Within r2SCAN meta-GGA, Pd5Ag3Au4 in P-4m2, No. 115 is found to have a net moment per formula unit of 0.00 μB.
Within r²SCAN+rVV10, CuMg2InSe4 in Pmn21, No. 31 is found to have a net moment per formula unit of 0.00 μB.
Within r²SCAN+U, CeYb3LuO5 in R3m, No. 160 is found to have a net moment per formula unit of 0.1 μB.
Within WC, rhodochrosite (manganese(II) carbonate) (remark: not the ground state) is found to have a net moment per formula unit of 5.0 μB.
CrPdAu2 in P4/mmm, No. 123 was studied in r2SCAN meta-GGA (remark: other calculations of this phase find no net moment), where its net moment per formula unit equals 4.26 μB.
Co3Cu in R-3m, No. 166 was studied in r2SCAN meta-GGA, where its net moment per formula unit equals 5.41 μB.
BaSb3O6 in R-3, No. 148 was studied in r2SCAN meta-GGA (remark: the magnetic order is undecided), where its net moment per formula unit equals 1.0 μB.
Within r²SCAN+rVV10, pyrite-type SnN2 is found to have a net moment per formula unit of 0.00 μB.
CrCoGe in P63/mmc, No. 194 was studied in WC (remark: other calculations of this phase find no net moment), where its net moment per formula unit equals 2.57 μB.
Within PBEsol+SOC, MgNi2Cl6 in C2/m (remark: other calculations of this phase find no net moment) is found to have a net moment per formula unit of 4.00 μB.
Within vdW-DF-cx, MgCoIrSn in F-43m, No. 216 is found to have a net moment per formula unit of 0.23 μB.
Within DFT-LDA, NiFe in R-3m is found to have a net moment per formula unit of 3.04 μB.